Q: What does r2SCAN give for HgMn3Se3Te (P3m1) (remark: not the ground state)?
A: The conventional cell volume is 224.7 Å³ and the number of formula units Z is 1.